Simulation summary

- CeN (space group Fm-3m): vdW-DF3-opt2 unit cell volume 127.0 Å³, number of atoms in the cell 8
- Pd12AuSn3 (space group P4/mmm): PBEsol unit cell volume 248.9 Å³, number of formula units Z 1
- Fe4Ni5 (space group I4/mmm): r2SCAN unit cell volume 201.2 Å³, number of atoms in the cell 18
- VIrCo (space group P6_3/mmc): MACE-MPA-0 (machine-learned potential) unit cell volume (6 atoms) 75.19 Å³, volume per atom 12.53 Å³
- MgPb2S3 (space group Immm): r2SCAN unit cell volume 285.2 Å³, number of formula units Z 2
- Fe7Ni2 (space group C2/m): r2SCAN unit cell volume (Z = 2) 208.8 Å³
- LiBiS2 (space group P4/mmm): r2SCAN unit cell volume (4 atoms) 86.04 Å³
- Ba2GeO4 (space group P21/c): r2SCAN unit cell volume 1104 Å³, number of formula units Z 8, volume per atom 19.72 Å³
- Hf2Co3Si4 (space group Pbcn): r2SCAN unit cell volume 468.0 Å³, number of formula units Z 4
- SrCu (space group R-3m): HSE06 unit cell volume (hexagonal axes, 12 atoms) 387.6 Å³
- Ba4Sn2Bi5 (space group P2/m): HISS unit cell volume 415.9 Å³, number of atoms in the cell 11
- BiMoO4 (space group Pnc2): r²SCAN+U unit cell volume (12 atoms) 157.4 Å³
- LiRe4O12 (space group I4/mmm): r2SCAN unit cell volume (Z = 2) 409.4 Å³
- SnTiSiO6 (space group P1): rigid-ion Morse (force field) (remark: doubtful: it relaxed to a cell whose proportions differ from the given one's by over 8%) unit cell volume 154.3 Å³, number of formula units Z 1
- Ti2Zn2NiCuAl2 (space group P-4m2): SevenNet-l3i5 (machine-learned potential) unit cell volume 113.1 Å³, number of formula units Z 1
- Ag3PS3 (space group R3c): r2SCAN unit cell volume (hexagonal axes) 889.6 Å³, number of atoms in the cell 42